Calculated properties

Q: What does r2SCAN give for BaTi₂O₅ in Pnma?
A: The percent change of axes for 1 percent of volume (a) is 0.68, the percent change of axes for 1 percent of volume (b) is 0.06 and the percent change of axes for 1 percent of volume (c) is 0.25.

Q: What does r2SCAN give for the (112) facet of KAlH₄ in P4/mmm?
A: The surface energy is 0.28 J/m2.

Task: estimate the r2SCAN result for TlMgRu2O8 in C2/m.
Answer: calculated band gap with spin-orbit coupling 0.00 eV

Q: What does PBEsol give for CsRbNa2Ti2O6 in Amm2 (+3.6% uniaxial strain along [100])?
A: The calculated band gap is 3.51 eV.

Q: What does r2SCAN give for Sc₂PtSn in P2₁/m?
A: The states at Fermi level with spin-orbit coupling is 0.20 per eV per atom.

Q: What does r2SCAN give for Ca₂PdCu in P2₁/m?
A: The unscreened plasma energy of free electrons is 4.33 eV, the least unscreened plasma energy over polarisations is 3.40 eV, the lowest plasmon is 7.27 eV, the plasmonic quality −ε1/ε2 at 633 nm is 0.63, the sunlight absorbed by an opaque piece is 41 % and the daylight through a 10 nm film is 41 %.

Task: estimate the r2SCAN+U result for corundum-type Cr₂O₃.
Answer: largest atomic moment 2.40 μB, magnetisation 0.00 T and lead of parallel spins over the best other order -46.1 meV per magnetic atom
In the lab, Cr2O3 (R-3c) shows an ordered moment of 2.76 μB (corundum, for Cr).

Q: What does r2SCAN give for the (001) facet of SrTa₂Os₂ in I4/mmm?
A: The work function is 2.70 eV.

Q: What does r2SCAN give for Ni2Cu3Zn4 in C2/m?
A: The nearest neighbours (Cu–Zn) is 2.47 Å and the nearest neighbours (Ni–Zn) is 2.51 Å.

Q: What does r2SCAN+rVV10 give for amorphous Ga15Sb13Te72 (remark: a learned potential made the glass; its conductivities tend to be high)?
A: The Cahill-Pohl minimum thermal conductivity at 300 K is 0.24 W/(m K), the Cahill-Pohl minimum thermal conductivity at high temperature is 0.25 W/(m K), the longitudinal speed of sound is 2.27 km/s and the transverse speed of sound is 1.21 km/s.

Q: What does PBEsol give for GdNbSe₄ in C2/c?
A: The volume is 24.1 Å³/atom.

Q: What does HSEsol give for a neutral Br vacancy (next to 1 Ca and 2 Pb) in a sheet of Ca2PbBr6 (27-atom cell) (remark: doubtful)?
A: The ionization energy is 5.33 eV.

Q: What does r2SCAN+rVV10 give for HgI₂/GeBi₂Te₄ bilayer?
A: The binding energy is 10.32 meV/Å² and the spacing is 3.639 Å.

Task: estimate the HSE06 result for Rb₂Sr₂(CO₃)₃ in I2₁3.
Answer: calculated band gap 6.47 eV

Q: What does HSE06 + spin-orbit coupling give for the Ge/Si₁₋ₓGeₓ (x = 0.84375) heterojunction on a (001) Si₀.₂₈₁₂₅Ge₀.₇₁₈₇₅ substrate?
A: The electron barrier from the first layer into the second is 0.0345 eV, the hole barrier from the first layer into the second is 0.162 eV, the calculated first layer's gap is 0.702 eV and the calculated second layer's gap is 0.898 eV.

Q: What does HSE06 give for HoAgSe₂ in P2₁2₁2₁ (remark: 4f levels left out)?
A: The calculated band gap is 2.02 eV.